{"compound": "hexagonal La2O3", "space_group": "P-3m1", "system": "Pd on La's site", "method": "HSE06", "remark": "further charges may be stable", "(3+/2+) defect level above the top of the valence band [eV]": 0.63, "(3+/2+) defect level below the bottom of the conduction band [eV]": 4.65, "(2+/+) defect level above the top of the valence band [eV]": 1.21, "(2+/+) defect level below the bottom of the conduction band [eV]": 4.07, "(+/-) defect level above the top of the valence band [eV]": 1.24, "(+/-) defect level below the bottom of the conduction band [eV]": 4.03}
{"compound": "Co2MnSi(111) [Fm-3m] on a CaMg2As2(0001) [P-3m1] substrate", "method": "r2SCAN+rVV10", "remark": "this method failed a lab check: work of separation", "interfacial work of separation [J/m²]": 1.98}
{"compound": "GaAl3N4", "space_group": "Pm", "system": "holes", "method": "r2SCAN with spin–orbit coupling", "thermopower at 300 K for a doping level of 1e+18 cm⁻³ [uV/K]": 642, "thermopower at 300 K for a doping level of 1e+19 cm⁻³ [uV/K]": 445, "thermopower at 300 K for a doping level of 1e+20 cm⁻³ [uV/K]": 253, "thermopower at 300 K for a doping level of 1e+21 cm⁻³ [uV/K]": 105}
{"compound": "La5Sb2AsN", "space_group": "P4/mmm", "method": "r2SCAN+rVV10", "second-order elastic constant C11 [GPa]": 135, "second-order elastic constant C12 [GPa]": 39.9, "second-order elastic constant C13 [GPa]": 39.2, "second-order elastic constant C33 [GPa]": 113, "second-order elastic constant C44 [GPa]": 24.8, "second-order elastic constant C66 [GPa]": 41.9}